Computed values

With HSE06, we obtain for AuCaRuSi<sub>2</sub> in I-4m2 a unit cell volume (Z = 2) of 171.6 Å³. Calculations on Br<sub>2</sub>Li<sub>5</sub>N in Immm with r2SCAN yield a unit cell volume (Z = 2) of 272.4 Å³. Calculations on Co<sub>2</sub>NbTa in P2<sub>1</sub>/m with MACE-MPA-0 (machine-learned potential) yield a unit cell volume (8 atoms) of 114.8 Å³ and a volume per atom of 14.35 Å³. Calculations on Cd<sub>4</sub>S<sub>5</sub>Zn in I-4 with r2SCAN yield a unit cell volume of 482.6 Å³ and a number of formula units Z of 2. Calculations on Cs<sub>2</sub>Pa<sub>2</sub>Se<sub>5</sub> in Cmce with r2SCAN+rVV10 yield a unit cell volume (36 atoms) of 1113 Å³. Calculations on CuPd<sub>5</sub> in P4/mmm with r2SCAN yield a unit cell volume (Z = 1) of 86.55 Å³ and a volume per atom of 14.43 Å³. With r2SCAN+SOC, we obtain for Au<sub>3</sub>Ca<sub>2</sub>Sr in P4/mmm a unit cell volume (6 atoms) of 147.0 Å³. With PBE, we obtain for NbO<sub>4</sub>Ti in Cmmm a unit cell volume (Z = 2) of 136.2 Å³.